Crystal & Space group & System & experiment & Method & Remark & Result \\
\hline
TaW₂N₃ & P6̄m2 & - & - & DFT-PBEsol & - & in-plane ρλ product 7.191 10⁻¹⁶ Ω m²; ρλ product along [001] 10.10 10⁻¹⁶ Ω m²; Poisson's ratio (Voigt–Reuss–Hill average) 0.288; aggregate compressional wave velocity VP 6.365 km/s; transverse elastic wave velocity in the polycrystal 3.475 km/s; elastic Debye temperature θD 531.2 K \\
LiAgIn₂Te₄ & I4̄2m & - & - & HSEsol & - & calculated bandgap 1.2 eV \\
MnRhPtZn & F4̄3m & - & - & DFT-r2SCAN & - & ΔHf -0.6 eV atom⁻¹ \\
Mg₂WMo₂O₈ & Cmc2₁ & - & - & an independent-particle absorption spectrum (r2SCAN, shifted to HSE06's gap) & - & birefringence at 589 nm 0.772; refractive index n (λ = 589 nm) 2.63; calculated absorption onset relative to the band gap 0.02 eV \\
VCoNiSi₆ & I4mm & - & - & DFT (LDA) & doubtful: it includes the strain energy of another functional's geometry & ΔHf -0.3 eV atom⁻¹ \\
CuAl2-type Ta₂Ni & - & - & - & DFT-r2SCAN & - & intrinsic resistivity at 300 K 41 μΩ cm \\
AgNi₂O₄ & P2/m & - & - & DFT-r2SCAN & - & ΔHf -0.8 eV atom⁻¹ \\
B1 gallium(III) nitride & - & - & GaN (P63mc): band gap = 3.39 eV (bulk) & DFT-HSE06 & - & calculated bandgap 1.9 eV \\
Pd₃H₂ & P3̄m1 & - & - & DFT-r2SCAN & - & crystal density 10.73 g/cm3; formation energy with respect to competing phases 26 meV per atom; crystal binding energy relative to isolated atoms 3.46 eV atom⁻¹; density of states at the Fermi energy 0.25 per eV per atom \\
OsSi & Pm-3m & - & - & DFT-PBE & - & Drude plasma energy ħω_p averaged over directions 6.269 eV; direction-averaged resistivity scaling figure of merit (ρ0λ) 15.20 10⁻¹⁶ Ω m²; average band velocity magnitude at EF 8.466 10⁵ m/s \\
FeRh₂Se₄ & C2/m & - & - & DFT-r2SCAN & - & magnetic moment 0.0 μB per atom \\
LiBa₂InO₄ & Fddd & - & - & DFT-PBE & - & volume 18 Å^3/atom \\
Cs7Na5Ce4F24 & R3m & - & - & r2SCAN+U & the magnetic order is undecided & magnetic moment 0.1 μB per atom \\
CsHBr2 & Cmce & - & - & r2SCAN+rVV10 & - & ΔHf -1.2 eV atom⁻¹ \\
LiBeH₃ & C2/c & - & - & DFT-r2SCAN & - & crystal density 0.81 g/cm3; formation energy with respect to competing phases 13 meV per atom; crystal binding energy relative to isolated atoms 2.74 eV atom⁻¹ \\
hcp Re & P63/mmc & -2.4% biaxial strain in the (0001) plane & - & PET-MAD-S 1.6 (machine-learned potential) & without LO-TO splitting & top zone-centre optical mode 140 cm-1 \\
PbF₄ (lead(IV) fluoride) & I4₁/a & - & PbF4 (I4/mmm): density = 6.7 g/cm³, cohesive energy = 3.02 eV per atom (heats of formation) & DFT-PBE & - & crystal density 6.61 g/cm3; formation energy with respect to competing phases 17 meV per atom; crystal binding energy relative to isolated atoms 3.33 eV atom⁻¹ \\
Na4Lu3ScO8 & C2 & - & - & DFT-r2SCAN & - & ΔHf -3.1 eV atom⁻¹ \\
LiBa₂Pt₂ & Immm & - & - & DFT-PBE & - & magnetic moment 0.0 μB per atom \\
SrBeMn2O4 & I-42m & - & - & a learned potential, on a structure that the potential relaxed and DFT didn't & - & volume after relaxation with a machine-learning interatomic potential instead of DFT 11.66 Å^3/atom; formation energy from a machine-learning potential on its own relaxed structure without DFT relaxation -2.463 eV atom⁻¹; energy relative to competing phases from a machine-learning potential, on a geometry optimized with the potential but not with DFT 113 meV per atom \\
ThTiBr4Cl4 & C2 & - & - & DFT-HSE06 & - & calculated bandgap 3.0 eV \\
Na₄BaSb₂ & R3̄m & - & - & DFT-HSE06 & - & calculated minimum direct energy gap 1.44 eV \\
MnFeO₃(OH) & Pm & - & - & r2SCAN+rVV10 & - & volume 9 Å^3/atom \\
ordered Sc₀.₅In₀.₅N & P3m1 & biaxially strained by +1.5% in the (0001) plane & - & DFT-r2SCAN & - & volume 15 Å^3/atom \\